DFT results

Q: What does DFT (r2SCAN) give for tetragonal La6AgSn in I4/mmm?
A: The formation energy is -0.3 eV per atom.

Q: What does DFT (r2SCAN) give for orthorhombic Pu4C2Cl5 in Immm?
A: The formation energy is -1.7 eV per atom.

Task: estimate the r2SCAN+rVV10 result for MgSi2P2Cl2 in R-3m.
Answer: formation energy -1.0 eV per atom

Task: estimate the PET-OMAD-S (machine-learned potential) result for orthorhombic Ga3AlAs2P2 in Cmm2.
Answer: formation energy -0.4 eV per atom

Q: What does DFT (LDA) give for In6Bi2SbSe3 in C2/m?
A: The formation energy is -0.2 eV per atom.

Task: estimate the r2SCAN+rVV10 result for tetragonal Zr2FeNiSb2 in I-42d.
Answer: formation energy -0.7 eV per atom

Q: What does DFT (PBEsol) give for BaAg2GeSe4 in I-42m?
A: The formation energy is -0.7 eV per atom.

Q: What does r2SCAN+rVV10 give for orthorhombic MgPdAl in Imma?
A: The formation energy is -0.6 eV per atom.

Q: What does DFT (LDA) give for rhombohedral BaMgAuAg in R3m?
A: The formation energy is -0.5 eV per atom.

Task: estimate the r2SCAN+rVV10 result for rhombohedral TlScIn2Br6 in R-3.
Answer: formation energy -1.2 eV per atom

Task: estimate the DFT (r2SCAN) result for hexagonal NdAuSn in P63/mmc.
Answer: formation energy -0.9 eV per atom

Task: estimate the PBE0 result for Cs2Pb3Po(CO3)2F2 in R3m.
Answer: formation energy -1.6 eV per atom